Simulation summary

HfS3 (space group P21/m), +3% uniaxial strain along [100], other dimensions held; GLLB-SC; average electron effective mass: 0.63 m_0
MgB2GeO6 (space group R-3); r2SCAN; average electron effective mass: 1.05 m_0
EuGeS3 (space group P-1); r²SCAN+rVV10; average electron effective mass: 1.70 m_0
SbScO3 (space group R3m); vdW-DF-cx; average electron effective mass: 0.55 m_0
RbAlP (space group C2/m), +0.8% uniaxial strain along [010]; HSE06; average electron effective mass: 0.45 m_0
Cs3RbZn2Ge2 (space group Pm); r2SCAN; average electron effective mass: 0.68 m_0
Ca3TaAs3O (space group Pnma); r2SCAN; average electron effective mass: 0.80 m_0
Mg2HgSe2Te (space group Cmc21); HSE06 (remark: doubtful); average electron effective mass: 0.17 m_0
kesterite Li2CuPS4; r2SCAN; average electron effective mass: 1.26 m_0
C9H12N6O5 (space group P-1); r²SCAN+rVV10; average electron effective mass: 7.50 m_0
Rb3KF4 (space group Pm-3m); r2SCAN; average electron effective mass: 0.50 m_0
Y3RhO6 (space group R-3); r2SCAN; average electron effective mass: 4.50 m_0
Sr2Al3GaSe8 (space group Pm); optB86b-vdW; average electron effective mass: 0.56 m_0
Ba3Pb2Nb4O15 (space group P3m1); r2SCAN; average electron effective mass: 0.92 m_0
B5N3P2 (space group Imm2); r2SCAN; average electron effective mass: 0.40 m_0
Rb2Ag2BaCl6 (space group C2/m); r²SCAN+rVV10; average electron effective mass: 0.50 m_0
Nd2(C2O4)3·6H2O (space group P-1); r²SCAN+rVV10; average electron effective mass: 14.00 m_0
SnF4 (stannic fluoride) (space group C2/c); vdW-DF-cx; average electron effective mass: 0.43 m_0
2H delafossite silver aluminium oxide; MS2; average electron effective mass: 0.48 m_0
KCoRhCl6 (space group C2); r²SCAN+U+rVV10; average electron effective mass: 7.20 m_0
defect chalcopyrite mercury gallium telluride; r²SCAN+rVV10; average electron effective mass: 0.17 m_0
C19H16BrP (space group P21); r²SCAN+rVV10; average electron effective mass: 2.00 m_0
Ag2ScF5 (space group Immm); LDA; average electron effective mass: 0.61 m_0
ZnNiGeO4 (space group Cmcm); r²SCAN+U; average electron effective mass: 0.30 m_0
Cs3F2Br (space group P-3m1); PBEsol; average electron effective mass: 0.39 m_0
Rb3PrSm2Se6 (space group C2/m); r²SCAN+rVV10; average electron effective mass: 0.53 m_0
TlSr2YBr8 (space group P2/m); r²SCAN+rVV10; average electron effective mass: 7.00 m_0
Ga2AlInAs3Sb (space group Cm); HSE06; average electron effective mass: 0.07 m_0
ScAs3Te6 (space group R3m); SCAN; average electron effective mass: 0.13 m_0
Na3BiNp2Se6 (space group C2/m); r²SCAN+rVV10; average electron effective mass: 1.50 m_0
SrMg2H6 (space group P4/mmm); r2SCAN; average electron effective mass: 0.49 m_0
PaO2F (space group P3m1); r2SCAN; average electron effective mass: 20.00 m_0